Ca2CdBiP [Cmc21] / r2SCAN+rVV10 / DOS effective mass md* of the conduction band: 0.16 m0 / effective conduction band density of states (300 K): 1.6e+18 per cm³ / energy separation between the two lowest conduction bands: 0.38 eV / hole eff. mass: 0.42 m0 / effective hole mass for density of states calculations: 1.6 m0 / effective density of states for holes at T = 300 K: 5e+19 per cm³